ThBeSi (P63/mmc) by r2SCAN+rVV10 → cell volume V (12 atoms) 227.9 Å³, volume per atom 18.99 Å³
BeOsGe (#107) by LDA → volume of the conventional unit cell (Z = 2) 70.70 Å³
ZrSiC2 (P3m1) by PBE → cell volume V (Z = 1) 53.86 Å³
KBrO3 (R3m) by r²SCAN → volume of the unit cell (hexagonal axes, Z = 3) 253.8 Å³
HfV₃P₂ (#107) by HISS → cell volume (Z = 2) 164.1 Å³, volume per atom 13.67 Å³
Gd2S2Te (I4/mmm) by PET-OMat-S (machine-learned potential) → cell volume V (10 atoms) 275.2 Å³
Pb₄S₂SeTe (#10) by PBEsol → cell volume V 235.6 Å³, number of formula units Z 1, volume per atom 29.45 Å³
Ba₃SrO₄ (#221) by r²SCAN → cell volume 162.9 Å³, number of formula units Z 1, volume per atom 20.37 Å³
CsMg2RhSb3O11(OH) (P-1) by r²SCAN → cell volume 509.2 Å³, number of atoms in the cell 40
Sc₃NiIn₂ (#123) by r²SCAN → volume of the conventional unit cell 121.0 Å³, number of formula units Z 1
CuAu-ordered Al₀.₅Ga₀.₅N (#115) by PBEsol+D3 → volume of the conventional unit cell (4 atoms) 43.49 Å³
Ce (cerium) (#194) by LDA → cell volume V 44.79 Å³, number of atoms in the cell 2